Simulation summary

At the r2SCAN meta-GGA level, hexagonal ZrBeB (P-6m2) shows a volume of the conventional unit cell of 35.25 Å³ and a number of atoms in the cell of 3.
At the DFT (PBE) level, orthorhombic Cr2MoO9 (Cmmm) shows a unit cell volume (24 atoms) of 330.4 Å³.
According to r2SCAN meta-GGA, orthorhombic LaNiH4 (Cmcm) has a unit cell volume (24 atoms) of 228.0 Å³ and a volume per atom of 9.500 Å³.
According to DFT (PBEsol), orthorhombic Ta3Ir5 (Pbam) has a volume of the conventional unit cell (Z = 2) of 243.6 Å³.
According to MACE-MPA-0 (machine-learned potential), HfTiO4 (I-4m2) has a volume of the conventional unit cell (12 atoms) of 156.2 Å³.
According to DFT (PBEsol), CdZnSe2 (R3m) has a unit cell volume (hexagonal axes) of 301.5 Å³, a number of formula units Z of 3 and a volume per atom of 25.13 Å³.
At the SevenNet-0+D3(BJ) (machine-learned potential) level, SnSiO4 (F-43m) shows a unit cell volume of 544.7 Å³, a number of atoms in the cell of 24 and a volume per atom of 22.69 Å³.
At the r2SCAN+D3(BJ) level, monoclinic Hf2ZrSTe5 (Cm) shows a unit-cell volume (18 atoms) of 535.5 Å³.
According to SG4, linzhiite (iron disilicide) has a unit cell volume of 36.50 Å³ and a number of formula units Z of 1.
According to r2SCAN meta-GGA, cubic Ca2AuP (Fm-3m) has a unit-cell volume (16 atoms) of 361.8 Å³.
At the r2SCAN meta-GGA level, Ba2RhPt2 (Cmce) shows a unit cell volume (Z = 4) of 499.6 Å³.
According to r2SCAN meta-GGA, orthorhombic KBiTi2O6 (Imm2) has a cell volume (40 atoms) of 556.4 Å³.
At the Stillinger-Weber (force field) level, cubic Zn4Te3Se (P-43m) shows a unit-cell volume of 215.1 Å³ and a number of atoms in the cell of 8.
At the r2SCAN-L level, rhombohedral YPdZn4 (R3m) shows a unit cell volume (hexagonal axes, 18 atoms) of 302.4 Å³.
According to MACE-MPA-0 (machine-learned potential), hexagonal KCo2Zn9 (P6/mmm) has a volume of the unit cell of 217.7 Å³, a number of atoms in the cell of 12 and a volume per atom of 18.14 Å³.
According to r2SCAN+rVV10, hexagonal KSc(C2O4)2·2H2O (P6_222) has a cell volume (Z = 3) of 767.4 Å³.